{"compound": "Au2Al", "system": "slab cut parallel to the (001) plane, ca. 11 Å thick, outermost gold exchanged for zinc", "method": "DFT (r2SCAN)", "WF [eV]": 4.08}
{"compound": "MgLaNi2Si2", "space_group": "P-3m1, trigonal", "system": "(11-20) face, 4.1 Å thick", "method": "hybrid DFT (HSE06)", "WF [eV]": 3.56}
{"compound": "pyrite-type OsS2", "system": "(111) face, terminated by 3 S, with S beneath", "method": "DFT (r2SCAN)", "WF [eV]": 5.71}
{"compound": "Mo2MnB2", "space_group": "P4/mbm, tetragonal", "system": "(110) face, terminated by half a plane of B, with Mo beneath", "method": "DFT (r2SCAN)", "WF [eV]": 4.66}